{"compound": "Ba2ZrSnO6", "space_group": "P4/mmm", "method": "MACE-MPA-0 (machine-learned potential)", "cell volume [Å³]": 150.4, "number of formula units Z": 1, "volume per atom [Å³]": 15.04}
{"compound": "ThOsSi3", "space_group": "I4mm", "method": "r²SCAN", "cell volume (10 atoms) [Å³]": 179.2, "volume per atom [Å³]": 17.92}